Computed values

Compound  Symmetry  System  Functional  Result
tetragonal diplatinum silicide  -  -  G₀W₀@r2SCAN  hot-electron lifetime at 2 eV (G0W0) 9.4 fs; mean free path for inelastic scattering of 2 eV electrons at the G0W0 level 11.3 nm; mean free path for inelastic scattering of 5 eV electrons at the G0W0 level 2.3 nm; quasihole lifetime at 2 eV from one-shot GW 14.3 fs; hole λ_inel (2 eV, G₀W₀) 9.9 nm
YPt2Zn4  No. 139  -  G₀W₀@r2SCAN  hot-electron lifetime at 2 eV (G0W0) 8.4 fs; mean free path for inelastic scattering of 2 eV electrons at the G0W0 level 3.6 nm; mean free path for inelastic scattering of 5 eV electrons at the G0W0 level 1.0 nm; quasihole lifetime at 2 eV from one-shot GW 7.5 fs; hole λ_inel (2 eV, G₀W₀) 2.7 nm
Cu3Sn4  No. 166  start: r²SCAN  G₀W₀@r2SCAN  hot-electron lifetime at 2 eV (G0W0) 12.8 fs; mean free path for inelastic scattering of 2 eV electrons at the G0W0 level 15.2 nm; quasihole lifetime at 2 eV from one-shot GW 17.3 fs; hole λ_inel (2 eV, G₀W₀) 13.0 nm; mean free path for inelastic scattering of 5 eV electrons at the G0W0 level 2.6 nm
Ag2AuGe  No. 25  -  G₀W₀@r2SCAN  hot-electron lifetime at 2 eV (G0W0) 11.2 fs; mean free path for inelastic scattering of 2 eV electrons at the G0W0 level 12.3 nm; mean free path for inelastic scattering of 5 eV electrons at the G0W0 level 2.9 nm; quasihole lifetime at 2 eV from one-shot GW 13.6 fs; hole λ_inel (2 eV, G₀W₀) 8.7 nm
Ti3GaN  Pm-3m  -  G₀W₀@r2SCAN  hot-electron lifetime at 2 eV (G0W0) 2.3 fs; mean free path for inelastic scattering of 2 eV electrons at the G0W0 level 0.5 nm; mean free path for inelastic scattering of 5 eV electrons at the G0W0 level 0.4 nm; quasihole lifetime at 2 eV from one-shot GW 5.1 fs; hole λ_inel (2 eV, G₀W₀) 0.9 nm
Au3Cd2In  No. 164  start: r²SCAN  G₀W₀@r2SCAN  hot-electron lifetime at 2 eV (G0W0) 17.4 fs; mean free path for inelastic scattering of 2 eV electrons at the G0W0 level 22.9 nm; quasihole lifetime at 2 eV from one-shot GW 16.9 fs; hole λ_inel (2 eV, G₀W₀) 21.1 nm; mean free path for inelastic scattering of 5 eV electrons at the G0W0 level 4.8 nm
CuZn  No. 187  -  G₀W₀@r2SCAN  hot-electron lifetime at 2 eV (G0W0) 14.5 fs; mean free path for inelastic scattering of 2 eV electrons at the G0W0 level 17.9 nm; mean free path for inelastic scattering of 5 eV electrons at the G0W0 level 5.3 nm; quasihole lifetime at 2 eV from one-shot GW 17.6 fs; hole λ_inel (2 eV, G₀W₀) 8.5 nm